rock-salt YbO
functional: PBE
ε_∞ (isotropic average): 3.900
long-wavelength refractive index n_∞ averaged over polarisation directions: 1.975
linear birefringence (e-ray index minus o-ray index): 0.000

cubic ordered BeSe0.75S0.25 in P-43m, #215
functional: PBEsol
average volume per atom: 16 A^3/atom

hexagonal Zr2PN in P63/mmc, #194
functional: PBEsol
enthalpy of formation: -1.6 eV/atom

cubic In3Th4 in I-43d, #220
functional: r2SCAN
calculated density: 9.64 g/cc
E_coh per atom: 4.65 eV/atom
electronic density of states at the Fermi level N(E_F): 0.982 per eV per atom